DFT-r2SCAN predicts that Cu2Ti5S10 in P-1 has a number of 3d electrons per copper atom in filled states of 9.6, a centroid of the occupied Cu 3d PDOS (E_F = 0) of -2.75 eV, a number of 3d electrons per titanium atom in filled states of 2.7, a centroid of the occupied Ti 3d PDOS (E_F = 0) of -3.56 eV, a number of 3p electrons per sulfur atom in filled states of 4.6 and a centroid of the occupied S 3p PDOS (E_F = 0) of -4.03 eV. DFT-r2SCAN predicts that 3C-SrIrO3 has a number of 5d electrons per iridium atom in filled states of 6.7, a centroid of the occupied Ir 5d PDOS (E_F = 0) of -3.68 eV, a number of 2p electrons per oxygen atom in filled states of 5.0 and a centroid of the occupied O 2p PDOS (E_F = 0) of -4.22 eV. r2SCAN+U gives Cu6MgOF11 in P1 a number of 3d electrons per copper atom in filled states of 9.3, a mean energy of the filled copper 3d states measured from the valence band edge of -4.24 eV, a number of 2p electrons per oxygen atom in filled states of 5.2, a mean energy of the filled oxygen 2p states measured from the valence band edge of -4.51 eV, a number of 2p electrons per fluorine atom in filled states of 5.7 and a mean energy of the filled fluorine 2p states measured from the valence band edge of -5.31 eV. DFT-r2SCAN gives Ni6Sn2Si in P-62m a number of 3p electrons per silicon atom in filled states of 3.1 and a centroid of the occupied Si 3p PDOS (E_F = 0) of -4.84 eV. DFT-r2SCAN gives Hf4TiZn in P4/mmm a number of 5d electrons per hafnium atom in filled states of 3.2, a centroid of the occupied Hf 5d PDOS (E_F = 0) of -1.57 eV, a number of 3d electrons per titanium atom in filled states of 2.8, a centroid of the occupied Ti 3d PDOS (E_F = 0) of -1.09 eV, a number of 3d electrons per zinc atom in filled states of 9.9 and a centroid of the occupied Zn 3d PDOS (E_F = 0) of -7.37 eV. r2SCAN+U gives InWO2 in C2/m a number of 2p electrons per oxygen atom in filled states of 5.0 and a centroid of the occupied O 2p PDOS (E_F = 0) of -5.16 eV. DFT-r2SCAN predicts that Na2CeCdO4 in P2/m has a number of 2p electrons per oxygen atom in filled states of 5.0 and a mean energy of the filled oxygen 2p states measured from the valence band edge of -1.50 eV. DFT-r2SCAN gives V2FeNi5 in Pbam a number of 3d electrons per vanadium atom in filled states of 3.9, a centroid of the occupied V 3d PDOS (E_F = 0) of -2.67 eV, a number of 3d electrons per iron atom in filled states of 6.8, a centroid of the occupied Fe 3d PDOS (E_F = 0) of -3.03 eV, a number of 3d electrons per nickel atom in filled states of 8.8 and a centroid of the occupied Ni 3d PDOS (E_F = 0) of -2.43 eV. r2SCAN+rVV10 predicts that HgCd4Se5 in P3m1 has a number of 5d electrons per mercury atom in filled states of 10, a mean energy of the filled mercury 5d states measured from the valence band edge of -6.43 eV, a number of 4d electrons per cadmium atom in filled states of 10, a mean energy of the filled cadmium 4d states measured from the valence band edge of -8.12 eV, a number of 4p electrons per selenium atom in filled states of 5.1 and a mean energy of the filled selenium 4p states measured from the valence band edge of -2.25 eV. DFT-r2SCAN predicts that LaY2Ir9 in R-3m has a number of 5d electrons per lanthanum atom in filled states of 2.3, a centroid of the occupied La 5d PDOS (E_F = 0) of -3.13 eV, a number of 4f electrons per lanthanum atom in filled states of 0.2, a centroid of the occupied La 4f PDOS (E_F = 0) of -2.00 eV, a number of 4d electrons per yttrium atom in filled states of 2.1 and a centroid of the occupied Y 4d PDOS (E_F = 0) of -2.77 eV. r2SCAN+rVV10 predicts that Ba6Ge2NH in P2_1/c has a number of 2p electrons per nitrogen atom in filled states of 4.7, a mean energy of the filled nitrogen 2p states measured from the valence band edge of -1.72 eV, a number of 1s electrons per hydrogen atom in filled states of 1.6 and a mean energy of the filled hydrogen 1s states measured from the valence band edge of -3.99 eV. DFT-r2SCAN predicts that ScTi4N6 in Cmcm has a number of 3d electrons per scandium atom in filled states of 1.4, a centroid of the occupied Sc 3d PDOS (E_F = 0) of -4.08 eV, a number of 3d electrons per titanium atom in filled states of 2.2, a centroid of the occupied Ti 3d PDOS (E_F = 0) of -4.51 eV, a number of 2p electrons per nitrogen atom in filled states of 4.2 and a centroid of the occupied N 2p PDOS (E_F = 0) of -4.40 eV. DFT-r2SCAN gives Mo2Ni3Ir4 in C2/m a number of 4d electrons per molybdenum atom in filled states of 5.2, a centroid of the occupied Mo 4d PDOS (E_F = 0) of -3.44 eV, a number of 3d electrons per nickel atom in filled states of 8.8, a centroid of the occupied Ni 3d PDOS (E_F = 0) of -1.97 eV, a number of 5d electrons per iridium atom in filled states of 7.9 and a centroid of the occupied Ir 5d PDOS (E_F = 0) of -3.68 eV. DFT-r2SCAN predicts that La3Pd4Zn4 in Immm has a number of 3d electrons per zinc atom in filled states of 10 and a centroid of the occupied Zn 3d PDOS (E_F = 0) of -7.33 eV. DFT-r2SCAN predicts that Hf4RhAg in P4/mmm has a number of 5d electrons per hafnium atom in filled states of 3.0, a centroid of the occupied Hf 5d PDOS (E_F = 0) of -1.81 eV, a number of 4d electrons per rhodium atom in filled states of 8.3, a centroid of the occupied Rh 4d PDOS (E_F = 0) of -3.18 eV, a number of 4d electrons per silver atom in filled states of 9.7 and a centroid of the occupied Ag 4d PDOS (E_F = 0) of -5.39 eV. r2SCAN+rVV10 gives C7H5ON in P-1 a number of 2p electrons per nitrogen atom in filled states of 3.5 and a mean energy of the filled nitrogen 2p states measured from the valence band edge of -3.63 eV. DFT-r2SCAN gives LiAmSiO4 in P2_1/c a number of 2p electrons per oxygen atom in filled states of 5.0 and a mean energy of the filled oxygen 2p states measured from the valence band edge of -4.18 eV. DFT-r2SCAN predicts that YMnSi in P4/nmm has a number of 4d electrons per yttrium atom in filled states of 2.2, a centroid of the occupied Y 4d PDOS (E_F = 0) of -2.11 eV, a number of 3d electrons per manganese atom in filled states of 5.6, a centroid of the occupied Mn 3d PDOS (E_F = 0) of -3.22 eV, a number of 3p electrons per silicon atom in filled states of 3.4 and a centroid of the occupied Si 3p PDOS (E_F = 0) of -2.77 eV. DFT-r2SCAN gives BiMgO3 in P2_1/c a number of 6s electrons per bismuth atom in filled states of 1.4, a mean energy of the filled bismuth 6s states measured from the valence band edge of -8.87 eV, a number of 6p electrons per bismuth atom in filled states of 1.2, a mean energy of the filled bismuth 6p states measured from the valence band edge of -4.31 eV, a number of 2p electrons per oxygen atom in filled states of 5.1 and a mean energy of the filled oxygen 2p states measured from the valence band edge of -2.75 eV. DFT-r2SCAN predicts that BaPt4Ga4 in P4_2/nmc has a number of 5p electrons per barium atom in filled states of 5.9, a centroid of the occupied Ba 5p PDOS (E_F = 0) of -13.44 eV, a number of 5d electrons per platinum atom in filled states of 9.1, a centroid of the occupied Pt 5d PDOS (E_F = 0) of -3.35 eV, a number of 4s electrons per gallium atom in filled states of 1.2 and a centroid of the occupied Ga 4s PDOS (E_F = 0) of -6.74 eV. DFT-r2SCAN predicts that La2Cu3GaAl4 in P-4m2 has a number of 5d electrons per lanthanum atom in filled states of 2.3, a centroid of the occupied La 5d PDOS (E_F = 0) of -2.06 eV, a number of 4f electrons per lanthanum atom in filled states of 0.1, a centroid of the occupied La 4f PDOS (E_F = 0) of -1.68 eV, a number of 3d electrons per copper atom in filled states of 9.7 and a centroid of the occupied Cu 3d PDOS (E_F = 0) of -3.32 eV. DFT-r2SCAN gives Ba8Pt4Ag in Cm a number of 5p electrons per barium atom in filled states of 6.0, a centroid of the occupied Ba 5p PDOS (E_F = 0) of -14.16 eV, a number of 5d electrons per platinum atom in filled states of 9.5, a centroid of the occupied Pt 5d PDOS (E_F = 0) of -2.92 eV, a number of 4d electrons per silver atom in filled states of 9.9 and a centroid of the occupied Ag 4d PDOS (E_F = 0) of -4.52 eV. DFT-r2SCAN gives MnFeAl in Pnma a number of 3d electrons per manganese atom in filled states of 5.7, a centroid of the occupied Mn 3d PDOS (E_F = 0) of -2.43 eV, a number of 3d electrons per iron atom in filled states of 6.9, a centroid of the occupied Fe 3d PDOS (E_F = 0) of -2.20 eV, a number of 3p electrons per aluminum atom in filled states of 2.6 and a centroid of the occupied Al 3p PDOS (E_F = 0) of -3.51 eV. r2SCAN+rVV10 predicts that C11H17Br2InN4OS in P-1 has a number of 2p electrons per nitrogen atom in filled states of 3.3, a mean energy of the filled nitrogen 2p states measured from the valence band edge of -4.90 eV, a number of 1s electrons per hydrogen atom in filled states of 0.6, a mean energy of the filled hydrogen 1s states measured from the valence band edge of -5.72 eV, a number of 5s electrons per indium atom in filled states of 0.8 and a mean energy of the filled indium 5s states measured from the valence band edge of -6.32 eV. DFT-r2SCAN gives La4ZnSn8 in Pmm2 a number of 5s electrons per tin atom in filled states of 1.4, a centroid of the occupied Sn 5s PDOS (E_F = 0) of -7.04 eV, a number of 5p electrons per tin atom in filled states of 2.7 and a centroid of the occupied Sn 5p PDOS (E_F = 0) of -2.23 eV. r2SCAN+U gives Sr3Fe2NbO9 in P-3m1 a number of 3d electrons per iron atom in filled states of 5.6, a centroid of the occupied Fe 3d PDOS (E_F = 0) of -6.51 eV, a number of 4d electrons per niobium atom in filled states of 2.6, a centroid of the occupied Nb 4d PDOS (E_F = 0) of -4.84 eV, a number of 2p electrons per oxygen atom in filled states of 5.1 and a centroid of the occupied O 2p PDOS (E_F = 0) of -3.19 eV. DFT-r2SCAN predicts that EuNiGe2 in Cmcm has a number of 4s electrons per germanium atom in filled states of 1.3, a centroid of the occupied Ge 4s PDOS (E_F = 0) of -8.83 eV, a number of 4p electrons per germanium atom in filled states of 2.8 and a centroid of the occupied Ge 4p PDOS (E_F = 0) of -3.07 eV. DFT-r2SCAN gives Hf5Zr2Co2Pd in P4/mbm a number of 4d electrons per palladium atom in filled states of 9.2 and a centroid of the occupied Pd 4d PDOS (E_F = 0) of -4.10 eV. DFT-r2SCAN predicts that SrNiIO6 in C2 has a number of 3d electrons per nickel atom in filled states of 8.1, a mean energy of the filled nickel 3d states measured from the valence band edge of -2.54 eV, a number of 5p electrons per iodine atom in filled states of 1.4, a mean energy of the filled iodine 5p states measured from the valence band edge of -7.08 eV, a number of 2p electrons per oxygen atom in filled states of 5.0 and a mean energy of the filled oxygen 2p states measured from the valence band edge of -3.47 eV. r2SCAN+rVV10 gives UBi2 (uranium dibismuthide) in P4/nmm a number of 6d electrons per uranium atom in filled states of 2.6, a number of 5f electrons per uranium atom in filled states of 3.0, a centroid of the occupied U 5f PDOS (E_F = 0) of -0.66 eV, a number of 6s electrons per bismuth atom in filled states of 1.6, a centroid of the occupied Bi 6s PDOS (E_F = 0) of -10.65 eV and a number of 6p electrons per bismuth atom in filled states of 3.2. DFT-r2SCAN predicts that MgNiIrSn in I-4m2 has a number of 5p electrons per tin atom in filled states of 3.2 and a centroid of the occupied Sn 5p PDOS (E_F = 0) of -4.53 eV. DFT-r2SCAN gives Tl2SrCaF6 in P21/c a number of 6s electrons per thallium atom in filled states of 1.9, a mean energy of the filled thallium 6s states measured from the valence band edge of -2.09 eV, a number of 6p electrons per thallium atom in filled states of 0.4, a mean energy of the filled thallium 6p states measured from the valence band edge of -2.32 eV, a number of 2p electrons per fluorine atom in filled states of 5.7 and a mean energy of the filled fluorine 2p states measured from the valence band edge of -2.03 eV.